Simulation summary

V2TiNa2Se6 (P-1)
functional: r²SCAN
electric field gradient (EFG) V_zz at titanium nuclei: 2.82 ×10²¹ V/m²
quadrupole asymmetry parameter for titanium: 0.38
unsigned quadrupole coupling constant (QCC) of Ti: 16.8 MHz
highest zero-field quadrupole resonance frequency of the Ti nuclei: 3.55 MHz

Ba2Nb2O7 (Cmc21)
functional: r²SCAN
mean Ba on-site force constant: 115 N/m
mean Nb on-site force constant: 520 N/m
mean O on-site force constant: 193 N/m

RhLaAs (P63/mmc)
functional: r²SCAN
electric field gradient (EFG) V_zz at rhodium nuclei: 10.9 ×10²¹ V/m²
quadrupole asymmetry parameter for rhodium: 0.00
electric field gradient (EFG) V_zz at arsenic nuclei: -3.18 ×10²¹ V/m²
quadrupole asymmetry parameter for arsenic: 0.00
unsigned quadrupole coupling constant (QCC) of As: 23.9 MHz
highest zero-field quadrupole resonance frequency of the As nuclei: 12.0 MHz

post-aragonite SrCO3, p-type conduction
functional: r2SCAN with spin–orbit coupling
S (600 K, doping 1e+18 cm⁻³): 725 uV/K
S (600 K, doping 1e+19 cm⁻³): 527 uV/K
S (600 K, doping 1e+20 cm⁻³): 331 uV/K
S (600 K, doping 1e+21 cm⁻³): 154 uV/K

VOs (Pm-3m)
functional: HSE06
E_form: -0.34 eV atom⁻¹

HfTiCr2Mn2 (Imm2), double counting: fixed, bands: pbesol, kelvin: 600
functional: PBEsol+DMFT at 600 K with a fixed double counting, paramagnetic
charge gap of the paramagnetic DMFT solution: 0.0 eV
DMFT mass renormalization: 1.60
Sommerfeld coefficient γ per formula unit from DMFT: 26.2 mJ/(mol K²)
largest long-time local moment (z component, paramagnetic DMFT): 0.71 μB
largest DMFT instantaneous local moment m_inst along the spin quantisation axis: 2.22 μB

FeFr3F6 (Fm-3m)
functional: HSE06
largest absolute integrated magnetization in any Fe atomic sphere: 4.13 μB

SrCaNi4Ge2 (P-6m2)
functional: r²SCAN
unsigned quadrupole coupling constant (QCC) of Ca: 3.53 MHz
highest zero-field quadrupole resonance frequency of the Ca nuclei: 0.756 MHz
electric field gradient (EFG) V_zz at germanium nuclei: 13.7 ×10²¹ V/m²
quadrupole asymmetry parameter for germanium: 0.00
unsigned quadrupole coupling constant (QCC) of Ge: 65.1 MHz
highest zero-field quadrupole resonance frequency of the Ge nuclei: 10.9 MHz

SrTl2CsCl5 (Immm)
functional: r2SCAN+rVV10
E_hull: 86 meV atom⁻¹
cohesive energy per atom: 3.51 eV atom⁻¹
volumetric mass density: 4.19 g/cm³
ΔE_f with SOC: -1.920 eV atom⁻¹

ordered GaAs0.25P0.75 (P-43m), at 300 K
functional: r²SCAN
lattice thermal conductivity (k_L): 50 W/mK
lattice contribution to thermal conductivity in the isotopically pure limit: 52 W/mK
lattice thermal conductivity at a grain size of 100 nm: 14 W/mK
thermal diffusivity of the lattice: 29 mm²/s
isochoric heat capacity Cv: 1.76 MJ/(m³ K)
heat-capacity-weighted anharmonic linewidth (% of frequency): 0.50

ScYO3 (Imma), free carriers (electrons)
functional: HSE06 with spin–orbit coupling
(S²σ/τ)_max at T = 300 K: 3.9 ×10¹⁰ W/(m K² s)
(S²σ/τ)_max at T = 600 K: 16 ×10¹⁰ W/(m K² s)
(S²σ/τ)_max at T = 900 K: 33 ×10¹⁰ W/(m K² s)

VRb3Te2Se2 (Fmm2)
functional: r2SCAN+rVV10
electron density-of-states effective mass: 1.3 m_e
effective conduction band density of states (300 K): 3.7e+19 cm⁻³
energy separation to the next conduction band: 0.10 eV
hole effective mass: 1.0 m_e
density of states effective mass of holes: 1.1 m_e
effective DOS N_v (T = 300 K): 3.1e+19 cm⁻³

RuMgB4 (Pbam)
functional: r²SCAN
Ru 4d electron count per atom (filled states): 7.1
occupied Ru 4d band centre relative to E_F: -3.49 eV
B 2p electron count per atom (filled states): 2.7
occupied B 2p band centre relative to E_F: -4.79 eV

KSbS3 (P21)
functional: r2SCAN+rVV10 shifted to the HSE06 gap
refractive index along the b axis at 589 nm: 2.43
n(589 nm) at 20° from c: 2.57
refractive index at 589 nm in a direction 22° from the a axis: 2.86

Bi3AsTe3 (P21/m)
functional: r2SCAN+rVV10
magnetic moment per atom: 0.00 Bohr magnetons per atom

cristobalite-type BAsO4, As_i
functional: HSE06
charge-state transition level (5+/3+) referenced to the VBM: 0.13 eV
charge-state transition level (5+/3+) under the CBM: 6.73 eV
charge-state transition level (3+/1+) referenced to the VBM: 2.34 eV
charge-state transition level (3+/1+) under the CBM: 4.53 eV
charge-state transition level (1+/0) referenced to the VBM: 3.45 eV
donor ionization energy (1+/0): 3.41 eV

LaRu2Zn3 (P6/mmm)
functional: r²SCAN
d_NN(Ru–Zn): 2.62 angstrom
d_NN(La–Ru): 3.04 angstrom

Cs2CrCl4 (Cmce)
functional: r2SCAN+U+rVV10
mean combined spin moment of each Cr atom and the polarization it induces: 4 μB

CuAu-ordered CuInS2 (P-4m2), electrons
functional: r2SCAN with spin–orbit coupling
remark: The undoped crystal's own electrons and holes change the coefficient by 10 μV/K or more up to 10¹⁸ per cm³ at 600 K and up to 10¹⁹ at 900 K, and the second set's often at heavier doping and lower temperature too. Those values hang on the gap, and on giving electrons and holes the same relaxation time. r2SCAN usually makes a gap too narrow. HSE06 gives these bands a gap of 1.12 eV
S (900 K, doping 1e+18 cm⁻³): -127 uV/K
S (900 K, doping 1e+19 cm⁻³): -150 uV/K
S (900 K, doping 1e+20 cm⁻³): -79 uV/K

Sr2YScSe4 (P2/m)
functional: r2SCAN+rVV10
d_NN(Sc–Se): 2.81 angstrom
d_NN(Y–Se): 2.87 angstrom
d_NN(Sr–Se): 3.02 angstrom

KTi2H2F11 (P-1)
functional: r²SCAN
F 2p electron count per atom (filled states): 5.5
mean energy of the filled fluorine 2p states measured from the valence band edge: -1.36 eV

ZrHf2B4P (P-6m2)
functional: r²SCAN
E_form: -1.06 eV atom⁻¹

interstitial oxygen segregated at the NiSi0.5Ge0.5(010)/Si0.5Ge0.5(001) interface, 1.62×10¹⁴ per cm²
functional: r²SCAN
remark: another sort of site lies lower; an idealized interface; this method failed its lab check
energy of an interstitial in bulk Si0.5Ge0.5 relative to the main interface site: 0.38 eV
energy at an interstitial site in the interface with respect to the main interfacial site: 0.00 eV
energy of an interstitial in bulk NiSi0.5Ge0.5 relative to the main interface site: 2.77 eV
relative energy (Ni site in bulk-like NiSi0.5Ge0.5 vs. main interface site): 1.40 eV

Bi2Si3O9 (P63/m)
functional: r2SCAN's harmonic phonons, and in part a learned potential's expansion of a structure that it relaxed and DFT didn't
ΔE_g(ZPR) with r²SCAN phonons: -477 meV
ΔE_g(300 K) vs. the clamped-nuclei gap (r²SCAN phonons): -623 meV
dE_g/dT near 300 K (r2SCAN phonons): -0.822 meV/K